Computed values

[r2SCAN+rVV10] Cs₂PdI₂Br₄ (space group I4/mmm): S_vib(50 K) = 116.1 J/(mol K), S_vib(100 K) = 232.2 J/(mol K), S_vib(200 K) = 373.5 J/(mol K), S_vib(298 K) = 459.9 J/(mol K), S_vib(600 K) = 615.6 J/(mol K), S_vib(1000 K) = 729.9 J/(mol K)
[r2SCAN] TlAlSiO4 (space group Pnma): S_vib(50 K) = 30.8 J/(mol K), S_vib(100 K) = 63.7 J/(mol K), S_vib(200 K) = 116.9 J/(mol K), S_vib(298 K) = 160.3 J/(mol K), S_vib(600 K) = 256.9 J/(mol K), S_vib(1000 K) = 338.8 J/(mol K)
[r2SCAN] TbMoO₄Cl (space group C2/m): S_vib(50 K) = 18.2 J/(mol K), S_vib(100 K) = 56.0 J/(mol K), S_vib(200 K) = 124.6 J/(mol K), S_vib(298 K) = 175.7 J/(mol K), S_vib(600 K) = 281.4 J/(mol K), S_vib(1000 K) = 366.1 J/(mol K)
[r2SCAN] BaRh₂B₂ (space group I4/mmm): S_vib(50 K) = 14.5 J/(mol K), S_vib(100 K) = 43.0 J/(mol K), S_vib(200 K) = 92.0 J/(mol K), S_vib(298 K) = 130.0 J/(mol K), S_vib(600 K) = 208.0 J/(mol K), S_vib(1000 K) = 269.5 J/(mol K)
[r2SCAN] Fe₅Ni₂ (space group I4/mmm): S_vib(50 K) = 11.2 J/(mol K), S_vib(100 K) = 49.0 J/(mol K), S_vib(200 K) = 130.9 J/(mol K), S_vib(298 K) = 191.8 J/(mol K), S_vib(600 K) = 308.0 J/(mol K), S_vib(1000 K) = 396.2 J/(mol K)
[r2SCAN] Y₅Ru₂O₁₂ (space group C2/m): S_vib(50 K) = 15 J/(mol K), S_vib(100 K) = 74 J/(mol K), S_vib(200 K) = 220 J/(mol K), S_vib(298 K) = 353 J/(mol K), S_vib(600 K) = 640 J/(mol K), S_vib(1000 K) = 872 J/(mol K)
[r2SCAN] LaZnF₅ (space group C2/c): S_vib(50 K) = 23.8 J/(mol K), S_vib(100 K) = 68.6 J/(mol K), S_vib(200 K) = 148.4 J/(mol K), S_vib(298 K) = 207.2 J/(mol K), S_vib(600 K) = 321.3 J/(mol K), S_vib(1000 K) = 408.8 J/(mol K)
[r2SCAN] zinc-blende AlP (space group F-43m): S_vib(50 K) = 1.8 J/(mol K), S_vib(100 K) = 8.6 J/(mol K), S_vib(200 K) = 25.6 J/(mol K), S_vib(298 K) = 40.6 J/(mol K), S_vib(600 K) = 71.8 J/(mol K), S_vib(1000 K) = 96.4 J/(mol K) [observed: standard entropy = 11.3 cal/(mol K) (298 K)]
[r2SCAN] PdP₂O₆ (space group Pmna): S_vib(50 K) = 11.7 J/(mol K), S_vib(100 K) = 36.9 J/(mol K), S_vib(200 K) = 90.0 J/(mol K), S_vib(298 K) = 138.6 J/(mol K), S_vib(600 K) = 254.7 J/(mol K), S_vib(1000 K) = 357.3 J/(mol K)
[r2SCAN+rVV10] zinc-blende MgTe: S_vib(50 K) = 13.6 J/(mol K), S_vib(100 K) = 30.8 J/(mol K), S_vib(200 K) = 57.6 J/(mol K), S_vib(298 K) = 75.6 J/(mol K), S_vib(600 K) = 109.2 J/(mol K), S_vib(1000 K) = 134.6 J/(mol K) [observed: MgTe (phase not stated): standard entropy = 74.48 J/(mol K) (298.15 K)]
[r2SCAN] LaAgOS (space group P4bm): S_vib(50 K) = 20.4 J/(mol K), S_vib(100 K) = 51.6 J/(mol K), S_vib(200 K) = 100.8 J/(mol K), S_vib(298 K) = 135.6 J/(mol K), S_vib(600 K) = 201.6 J/(mol K), S_vib(1000 K) = 251.6 J/(mol K)
[r2SCAN] Cu₂BeSiSe₄ (space group I4̄2m): S_vib(50 K) = 28.0 J/(mol K), S_vib(100 K) = 84.0 J/(mol K), S_vib(200 K) = 179.2 J/(mol K), S_vib(298 K) = 247.2 J/(mol K), S_vib(600 K) = 379.2 J/(mol K), S_vib(1000 K) = 479.2 J/(mol K)